Simulation summary

PBE0 predicts that C incorporated on the Si sublattice in α-quartz SiO$_2$ (remark: some electrons of C_Si(-2) may be the host's own; the host may rearrange around C_Si(-2)) has a transition level (0/−2) above E$_v$ of 8.01 eV.
HSE06 predicts that interstitial H in 4H-AlN [P63mc] has a transition level (+1/−1) above E$_v$ of 3.06 eV and a transition level (+1/−1) below E$_c$ of 2.25 eV.
r2SCAN with HSE06 band edges gives the Be self-interstitial in ordered BeSe$_{0.5}$S$_{0.5}$ [I-42d] (remark: further charges may be stable) a transition level (+2/0) above E$_v$ of 2.84 eV and a transition level (+2/0) below E$_c$ of 0.86 eV.
PBE0 predicts that the Zn-Ca pair (Zn$_{Al}$–Ca$_{Al}$) in alpha-Al$_2$O$_3$ [R-3c] (remark: the host may rearrange around Ca_Al–Zn_Al(+2); the host may rearrange around Ca_Al–Zn_Al(+1)) has a double donor level (+2/+1) above E$_v$ of 0.64 eV.
r2SCAN with HSE06 band edges predicts that a missing Ta atom in half-Heusler TaRuSb has a donor level (+1/0) above E$_v$ of 0.74 eV, a donor level (+1/0) below E$_c$ of 0.56 eV, an acceptor level (0/−1) above E$_v$ of 0.74 eV, an acceptor level (0/−1) below E$_c$ of 0.55 eV, a double acceptor level (−1/−2) above E$_v$ of 0.74 eV and a double acceptor level (−1/−2) below E$_c$ of 0.55 eV.
r2SCAN with HSE06 band edges gives the Mo self-interstitial in BaMo$_4$O$_8$(PO$_4$)$_2$ [I-42m] (remark: further charges may be stable) a transition level (+1/−1) above E$_v$ of 1.67 eV, a transition level (+1/−1) below E$_c$ of 1.54 eV, a double acceptor level (−1/−2) above E$_v$ of 2.68 eV and a double acceptor level (−1/−2) below E$_c$ of 0.53 eV.
r2SCAN with HSE06 band edges predicts that Al on the Ge site in ZnAl$_2$GeN$_4$ [I-42m] has an acceptor level (0/−1) above E$_v$ of 0.82 eV and an acceptor level (0/−1) below E$_c$ of 3.41 eV.
r2SCAN+rVV10 with HSE06 band edges gives a missing Ag atom in Ag$_2$CdSiSe$_4$ [I-42m] an acceptor level (0/−1) above E$_v$ of 0.10 eV and an acceptor level (0/−1) below E$_c$ of 1.30 eV.
r2SCAN with HSE06 band edges predicts that F incorporated on the O sublattice in Na$_4$MgTeO$_6$ [C2] (4c (0.24, 0.35, 0.71)) has a donor level (+1/0) above E$_v$ of 3.32 eV, a donor level (+1/0) below E$_c$ of 1.28 eV, an acceptor level (0/−1) above E$_v$ of 3.74 eV and an acceptor level (0/−1) below E$_c$ of 0.86 eV.
HSE06 predicts that Co incorporated on the Zr sublattice in Y$_4$Zr$_3$O$_{12}$ [P-1] (1a position with (x, y, z) = (0, 0, 0)) (remark: further charges may be stable) has an acceptor level (0/−1) above E$_v$ of 1.34 eV and an acceptor level (0/−1) below E$_c$ of 4.49 eV.
HSE06 gives a H interstitial defect in Hf$_3$O$_3$N$_2$ [Cm] (remark: further charges may be stable) a transition level (+1/−1) above E$_v$ of 2.85 eV and a transition level (+1/−1) below E$_c$ of 1.70 eV.
r2SCAN with HSE06 band edges predicts that Sb on Ge's site in Cu2HgGeSeS3 [Cm] has a donor level (+1/0) above E$_v$ of 0.84 eV and a donor level (+1/0) below E$_c$ of 0.10 eV.
HSE06 predicts that a H interstitial defect in brannerite-type ZnV$_2$O$_6$ [C2/m] has a donor level (+1/0) above E$_v$ of 2.14 eV and a donor level (+1/0) below E$_c$ of 1.85 eV.
r2SCAN with HSE06 band edges predicts that interstitial O in Mg4ZnO5 [C2/m] has a transition level (0/−2) above E$_v$ of 4.27 eV and a transition level (0/−2) below E$_c$ of 1.13 eV.
PBE0 gives the Mg-Ge pair (Mg$_{Si}$–Ge$_{Si}$) in β-Si$_3$N$_4$ (remark: Ge_Si–Mg_Si(-2) is lower with its parts further apart; Ge_Si–Mg_Si(-4) has rearranged away from the named sites; some electrons of Ge_Si–Mg_Si(-4) may be the host's own; Ge_Si–Mg_Si(-4) may not be converged) a transition level (−2/−4) above E$_v$ of 5.74 eV.
DD-RSH-CAM predicts that the Ga self-interstitial in orthorhombic LaGaO$_3$ has a transition level (+3/+1) above E$_v$ of 4.29 eV and a transition level (+3/+1) below E$_c$ of 2.18 eV.
r2SCAN with HSE06 band edges predicts that the Y self-interstitial in Y$_4$Al$_2$O$_9$ [P2$_1$/c] has an acceptor level (0/−1) above E$_v$ of 5.42 eV, an acceptor level (0/−1) below E$_c$ of 0.62 eV, a double acceptor level (−1/−2) above E$_v$ of 5.70 eV, a double acceptor level (−1/−2) below E$_c$ of 0.34 eV, a triple acceptor level (−2/−3) above E$_v$ of 5.74 eV and a triple acceptor level (−2/−3) below E$_c$ of 0.29 eV.
DD-RSH-CAM gives a H interstitial defect in Zn$_3$Se$_2$S [Cc] a transition level (+1/−1) above E$_v$ of 2.22 eV and a transition level (+1/−1) below E$_c$ of 1.10 eV.
HSE06 predicts that the O self-interstitial in kyawthuite (BiSbO$_4$) [C2/c] (remark: further charges may be stable) has a transition level (+4/+1) above E$_v$ of 0.45 eV, a transition level (+4/+1) below E$_c$ of 3.84 eV, a donor level (+1/0) above E$_v$ of 1.66 eV, a donor level (+1/0) below E$_c$ of 2.63 eV, a transition level (0/−2) above E$_v$ of 2.78 eV and a transition level (0/−2) below E$_c$ of 1.51 eV.
r2SCAN with HSE06 band edges predicts that N incorporated on the O sublattice in NaBaP$_3$O$_9$ [P2$_1$2$_1$2$_1$] (4a position with (x, y, z) = (0.08, 0.4, 0.78)) has an acceptor level (0/−1) above E$_v$ of 2.51 eV and an acceptor level (0/−1) below E$_c$ of 4.95 eV.
HSE06 predicts that W incorporated on the Nb sublattice in Sr$_4$AlNbO$_8$ [P2$_1$/c] has a donor level (+1/0) above E$_v$ of 3.62 eV, a donor level (+1/0) below E$_c$ of 0.98 eV and an acceptor level (0/−1) above E$_v$ of 4.40 eV.
HSE06 gives Sn incorporated on the W sublattice in 2H-WSe$_2$ [P6$_3$/mmc] a donor level (+1/0) above E$_v$ of 0.07 eV, a donor level (+1/0) below E$_c$ of 1.45 eV, an acceptor level (0/−1) above E$_v$ of 0.60 eV, an acceptor level (0/−1) below E$_c$ of 0.93 eV, a double acceptor level (−1/−2) above E$_v$ of 1.16 eV and a double acceptor level (−1/−2) below E$_c$ of 0.36 eV.
HSE06 predicts that O incorporated on the Bi sublattice in Sr$_4$BiI$_5$ [C2/m] has a donor level (+1/0) above E$_v$ of 0.88 eV, a donor level (+1/0) below E$_c$ of 1.10 eV, an acceptor level (0/−1) above E$_v$ of 1.81 eV and an acceptor level (0/−1) below E$_c$ of 0.17 eV.
r2SCAN+rVV10 with HSE06 band edges predicts that a missing In atom in AgInSeS [Cc] (remark: further charges may be stable) has a double donor level (+2/+1) above E$_v$ of 0.11 eV, a double donor level (+2/+1) below E$_c$ of 1.11 eV, a donor level (+1/0) above E$_v$ of 0.17 eV, a donor level (+1/0) below E$_c$ of 1.05 eV, an acceptor level (0/−1) above E$_v$ of 0.60 eV and an acceptor level (0/−1) below E$_c$ of 0.62 eV.